Calculated properties

Formula & Space group & Case & Functional & Result \\
\hline
orthorhombic TlGd$_2$Cu$_3$S$_5$ & #63 & - & r²SCAN & cell volume per atom 20.6 Å3/atom \\
F-43m CuBr(110)/Pnma LaGaO$_3$(100) & - & - & r2SCAN+rVV10 & W$_{sep}$ 0.892 J/m^2; shortest interatomic distance across the interface 1.93 Å; interface dipole 0.932 eV \\
V2CuSn & P4/mmm & - & r²SCAN & interband part of Im ε(ω) at a photon energy of 3 eV 17; interband part of Im ε(ω) at a photon energy of 5 eV 11 \\
YAP (yttrium orthoaluminate) & - & temperature: 600 & r²SCAN & lattice thermal conductivity along the most conductive direction at 600 K (BTE, r2SCAN) 6.15 W/m·K; average lattice thermal conductivity κ$_L$ at 600 K without isotope scattering (Boltzmann transport equation, r2SCAN) 5.66 W/m·K; four-phonon scattering rate of heat-carrying phonons normalized to their total rate at 600 K (Boltzmann equation, r2SCAN functional) 7.0 %; phonon mean free path at 50% cumulative lattice thermal conductivity at 600 K (BTE, r2SCAN) 26.3 nm; a-axis lattice thermal conductivity at 600 K (r2SCAN, phonon BTE) 5.77 W/m·K; b-axis lattice thermal conductivity at 600 K from the Boltzmann transport equation with r2SCAN 5.02 W/m·K \\
rhombohedral Co$_2$Fe$_3$Nb(PO$_4$)$_6$ & #146 & - & r2SCAN+U & number of electrons in occupied 3p states per P atom 1.0; DOS-weighted average of E − E$_{VBM}$ over occupied P 3p states -5.30 eV; number of electrons in occupied 2p states per O atom 5.1; DOS-weighted average of E − E$_{VBM}$ over occupied O 2p states -3.11 eV \\
orthorhombic Ti$_{11}$B$_{10}$ & #65 & - & r²SCAN & cell volume per atom 10.9 Å3/atom \\
tetragonal FeAu & #123 & - & r²SCAN & bulk modulus 159 GPa \\
Ba2CaPd3O6 & Fmmm & electrons & r2SCAN + SOC & Seebeck coefficient α for a doping density of 1e+18/cm³ at 900 K -810 uV/K; Seebeck coefficient α for a doping density of 1e+19/cm³ at 900 K -615 uV/K; Seebeck coefficient α for a doping density of 1e+20/cm³ at 900 K -416 uV/K; Seebeck coefficient α for a doping density of 1e+21/cm³ at 900 K -216 uV/K \\